DFT results

- GdPtSb (F-43m): DFT-r2SCAN 5d-projected electron count per Gd site in the occupied bands 2.2, mean energy of the filled gadolinium 5d states measured from the valence band edge -2.97 eV, 4f-projected electron count per Gd site in the occupied bands 7.1, mean energy of the filled gadolinium 4f states measured from the valence band edge -5.25 eV, 5d-projected electron count per Pt site in the occupied bands 9.0, mean energy of the filled platinum 5d states measured from the valence band edge -3.67 eV
- Ba2 Nb1 O6 Ru1 (No. 139): DFT-r2SCAN atomic volume 13.3 Å^3/atom
- InRuI6 (C2): r²SCAN+rVV10 hole effective mass along [10−1] 2.0 m0, effective mass of holes in the b direction 2.0 m0, hole effective mass along [101] 4.4 m0
- O6 Pd1 Pm1 Sb1 (No. 163): DFT-r2SCAN electron mass m* in the basal (ab) plane 2.7 m0, electron mass parallel to the c-axis 3.6 m0
- rhombohedral indium oxide, C incorporated on the O sublattice: r²SCAN with HSE06 band edges (remark: further charges may be stable) ZPL position for hole capture by a center of charge +3 1.96 eV, relaxation energy for hole capture in charge state +3 0.98 eV, average phonon energy ⟨ħω⟩ for hole trapping at a defect of charge +3 85 meV, HR factor S, lower limit (h⁺ capture, charge state +3) 11.6
- Cl2 Nd1 O2 Pr1 (No. 99): DFT-r2SCAN me* 0.52 m0
- Ag2CdSiTeSe3 (Cm): r²SCAN+rVV10 convex hull distance ΔE_hull 62 meV atom⁻¹, cohesive energy (E_coh) 3.23 eV per atom, crystallographic density Dx 5.64 g/cm³, energy of formation including the spin-orbit interaction -0.340 eV per atom
- BaGa2Ge2O8 (P21/c), Sb on Ge's site, site 4e at 0.44 0.7 0.07: r²SCAN with HSE06 band edges full width at half maximum of the emission band at room temperature for hole capture at charge 0 0.81 eV
- S1 Se2 Sn4 Te1 (No. 65), on the lattice of Pb4Se2STe: DFT-PBEsol minimum optical phonon frequency ω_min at the Γ point (imaginary modes negative) -62.62 cm-1
- Al1 La1 Sr1 (No. 63): DFT-r2SCAN fractional change in magnetic moment per fractional change in volume 0.15, bulk modulus of elasticity 22.1 GPa
- ZnSe(110) [F-43m]/CuGaSe2(110) [I-42d] interface: DFT-HSE06 (remark: this method missed its lab check) conduction band offset ΔEc (positive if lower in CuGaSe2) 0.21 eV
- Hf4 Se8 Te2 Ti1 (No. 156): rev-vdW-DF2 ΔHf -1.19 eV per atom
- Ag1 Br6 Ca1 Rb2 (No. 123): r²SCAN+rVV10 closest Ag–Br contact distance 2.64 Å, closest Ca–Br contact distance 2.75 Å, closest Rb–Br contact distance 3.78 Å
- manganese hexafluorotitanate (MnTiF6) (No. 148): rev-vdW-DF2 (remark: doubtful: it includes the strain energy of another functional's geometry) ΔHf -3.10 eV per atom
- Cl as an interstitial at the interface of NiSi0.5Ge0.5(010) on Si0.5Ge0.5(001), 1.62×10¹⁴ per cm²: DFT-HSE06 (remark: a lone dopant may differ; an idealized interface; the same calculation in r2SCAN failed its lab check) n-type Schottky barrier ΦBn 0.52 eV, hole barrier height 0.40 eV
- Hf1 Mo1 O6 W1 (No. 149): rMS-RPBEl N(E) within ~0.2 eV of EF 0.404 states/eV per atom, spin polarization around the Fermi energy -99.42 %, largest local magnetic moment (spin contribution) 1.889 μ_B
- Ag2 Mg1 O2 (No. 92): DFT-r2SCAN net magnetization 0.00 μB/atom
- N2 Na1 Ta1 (No. 166), CB electrons: HSE06+SOC Seebeck coefficient at room temperature and a carrier concentration of 1e+18 cm⁻³ -559 μV K⁻¹, Seebeck coefficient at room temperature and a carrier concentration of 1e+19 cm⁻³ -362 μV K⁻¹, Seebeck coefficient at room temperature and a carrier concentration of 1e+20 cm⁻³ -177 μV K⁻¹, Seebeck coefficient at room temperature and a carrier concentration of 1e+21 cm⁻³ -57 μV K⁻¹
- Cs1 Ga1 Se2 (No. 15): HLE16 mean clamped-ion dielectric constant 3.361, polarization-averaged long-wavelength refractive index 1.833
- Ag7 Ni1 (No. 225): PBEsol+DMFT largest lasting magnetic moment of any d shell in the paramagnetic regime 0.383 μ_B, max. instantaneous d moment 0.986 μ_B, ratio of the quasiparticle effective mass to the band mass 1.691
- Mg6 O8 Sn1 (No. 225), CB electrons: HSE06+SOC Seebeck coefficient at 600 K and a carrier concentration of 1e+18 cm⁻³ -450 μV K⁻¹, Seebeck coefficient at 600 K and a carrier concentration of 1e+19 cm⁻³ -257 μV K⁻¹, Seebeck coefficient at 600 K and a carrier concentration of 1e+20 cm⁻³ -95 μV K⁻¹
- monoclinic arsenic telluride: r²SCAN+SOC (remark: The undoped crystal's own electrons and holes change the coefficient by 10 μV/K or more up to 10¹⁹ per cm³ at 600 K and up to 10²⁰ at 900 K, and the second set's often at heavier doping and lower temperature too. Those values, of which some even have their sign reversed, hang on the gap, and on giving electrons and holes the same relaxation time. r2SCAN usually makes a gap too narrow. HSE06 gives these bands a gap of 0.58 eV) intrinsic σ/τ along the most conductive axis at room temperature 0.0022 ×10¹⁸ per Ω m s, intrinsic σ/τ along the most conductive axis at 600 K 0.31 ×10¹⁸ per Ω m s, intrinsic σ/τ along the most conductive axis at 900 K 2.1 ×10¹⁸ per Ω m s, second-largest eigenvalue of the σ/τ tensor at zero doping and 300 K 0.0010 ×10¹⁸ per Ω m s, second-largest eigenvalue of the σ/τ tensor at zero doping and 600 K 0.14 ×10¹⁸ per Ω m s, second-largest eigenvalue of the σ/τ tensor at zero doping and 900 K 1.0 ×10¹⁸ per Ω m s
- Co1 Cr1 P1 (No. 62), Se incorporated on the P sublattice, 1 in 8: DFT-PBEsol substitution energy 2.14 eV
- grossular garnet Ca3Al2Si3O12, La incorporated on the Ca sublattice: r²SCAN with HSE06 band edges (remark: further charges may be stable) no. of unpaired e⁻ (charge +1) 0.00, no. of unpaired e⁻ (charge 0) 1
- Mo1 Sc1 V4 (No. 216), on the lattice of ScMoCr4: DFT-HSE06 minimum optical phonon frequency ω_min at the Γ point (imaginary modes negative) 11.34 cm-1
- As1 H2 Sc1 Sr1 (No. 63): DFT-r2SCAN average atomic basin volume of strontium from Bader analysis 18.6 Å^3, average atomic basin volume of scandium from Bader analysis 11.0 Å^3, average atomic basin volume of arsenic from Bader analysis 33.7 Å^3, average atomic basin volume of hydrogen from Bader analysis 11.0 Å^3
- NiPt2 (Immm): DFT-r2SCAN plasma frequency ωp 6.40 eV, root-mean-square Fermi velocity 4.62 ×10⁵ m/s, product of resistivity and mean free path 6.69 ×10⁻¹⁶ Ω m², lowest Drude plasma frequency 5.93 eV, ħω_p (max) 7.15 eV, ρ × λ (best axis) 5.55 ×10⁻¹⁶ Ω m²
- Sc2Ni2Cu (C2/c): DFT-r2SCAN Ni quadrupolar coupling constant CQ (absolute value) 20.8 MHz, highest-frequency Ni NQR line 11.0 MHz, EFG tensor eigenvalue Vzz for Cu -4.19 ×10²¹ V/m², asymmetry parameter of the electric field gradient at Cu 0.30, Cu quadrupolar coupling constant CQ (absolute value) 22.3 MHz, highest-frequency Cu NQR line 11.3 MHz
- Ca8Pt2Sb (C2/m): DFT-r2SCAN plasma frequency ωp 2.14 eV, root-mean-square Fermi velocity 3.21 ×10⁵ m/s, product of resistivity and mean free path 37.3 ×10⁻¹⁶ Ω m², lowest Drude plasma frequency 1.85 eV, ħω_p (max) 2.37 eV, ρ × λ (best axis) 30.0 ×10⁻¹⁶ Ω m²
- Cr2 H9 Na3 (No. 164): DFT-r2SCAN net magnetization 0.00 μB/atom
- Al4 Ga1 Zn3 (No. 166): DFT-PBEsol shear modulus 22 GPa, modulus of elasticity in tension 60 GPa
- tetragonal yttrium niobate (No. 88), O 1s core-level photoemission, reference: IrO2, in space group 136: DFT-r2SCAN core-electron binding energy (CEBE) measured from the VB top 527.81 eV, ΔBE -2.19 eV, initial-state component of the XPS chemical shift -3.63 eV, screening contribution to the core-level shift 1.44 eV